Calculated properties

Ge2 La1 Y1 Zn2 (P6_3/mmc) by r2SCAN → DOS at the Fermi level 0.17 per eV per atom
Ga2 In2 S3 Se2 Te1 (P1) by r2SCAN → atomic volume 27.3 A^3/atom
2H-tungsten(IV) selenide, Mo_{W} defect, in the growth regime where the defect forms most readily by r2SCAN+rVV10 with HSE06 band edges (remark: further charges may be stable) → E_form at the VBM (q = 0) -0.01 eV
Cl4 F1 Ta1 (I-4) by r2SCAN+rVV10 shifted to the HSE06 gap → direct absorption onset at α = 1 μm⁻¹ 4.37 eV, computed energy difference ΔE (absorption onset minus band gap) 0.04 eV, direct absorption onset at α = 10 μm⁻¹ 4.53 eV, direct-transition absorption coefficient α(589 nm) 0.00 per μm, η_max of an ideal 0.5 μm thick solar cell (direct transitions only) 0.0 %
Mg3MnCo8 (R3m) by r2SCAN → mean Mg Bader volume 5.5 Å3, mean Mn Bader volume 13.6 Å3, mean Co Bader volume 15.7 Å3
strontium cobalt tungstate (Sr2CoWO6) (C2/m) by r2SCAN+U → W–O nearest-neighbor distance 1.92 Å, Co–O nearest-neighbor distance 2.09 Å, Sr–O nearest-neighbor distance 2.53 Å
Co1 Ga3 Ni2 (P4/mmm), at 2 GPa by r2SCAN → lowest zone-centre optic mode frequency (negative when imaginary) 111.9 cm-1
Al1 Cu2 In1 Te4 (I-4) by r2SCAN + spin-orbit coupling (remark: The undoped crystal's own electrons and holes change the coefficient by 10 μV/K or more up to 10¹⁸ per cm³ at 900 K, and the second set's often at heavier doping and lower temperature too. Those values hang on the gap, and on giving electrons and holes the same relaxation time. r2SCAN usually makes a gap too narrow. HSE06 gives these bands a gap of 1.34 eV) → undoped Seebeck coefficient at 600 K -292 uV/K, undoped Seebeck coefficient at 900 K -161 uV/K